* Na5Al(PO4)2F2 in P-3, T = 300 K: r2SCAN meta-GGA third-order force as a percentage of the second-order force for classical thermal displacements 14, 100 × τ_4ph⁻¹/τ_total⁻¹ for heat-carrying modes 15, percent of lattice heat conduction due to interband phonon tunneling 57